Calculated properties

Task: estimate the r²SCAN result for BaY$_{2}$Si$_{3}$O$_{10}$ in P2$_{1}$/m (temp. 300 K).
Answer: cutoff frequency for 50% of the phonon heat transport 52 cm-1 and cutoff frequency for 90% of the phonon heat transport 211 cm-1

Q: What does r²SCAN give for BaSrSi in Pnma (temp. 600 K)?
A: The cutoff frequency for 50% of the phonon heat transport is 32 cm-1 and the cutoff frequency for 90% of the phonon heat transport is 116 cm-1.